Simulation summary

Formula  Symmetry  Functional  Result
Y₂Cu₄GaSi₃  P4̄m2  r²SCAN  average net Bader charge per Y atom 1.72 e; average net Bader charge per Cu atom -0.53 e; average net Bader charge per Ga atom 0.02 e; average net Bader charge per Si atom -0.45 e
scheelite-type zirconium orthogermanate  -  r²SCAN  electronic part of the relative permittivity at the r²SCAN level 4.53
ordered Ga₀.₂₅Al₀.₇₅Sb  P4̄3m  SevenNet-0 (machine-learned potential)  volume 30 Å^3/atom
Sr₂PtAgIn₄  Amm2  r²SCAN  elastic modulus c11 78.6 GPa; elastic modulus c12 51.7 GPa; elastic modulus c13 24.2 GPa; elastic modulus c22 102 GPa; elastic modulus c23 40.7 GPa; elastic modulus c33 65.6 GPa